Computed values

compound  space group  functional  result
FeNi3CuAl3  P4mm  PBE  conventional cell volume 94.51 Å³; number of formula units Z 1
Ga2InC2  I4/mmm  MACE-MPA-0 (machine-learned potential)  conventional cell volume (10 atoms) 137.4 Å³; volume per atom 13.74 Å³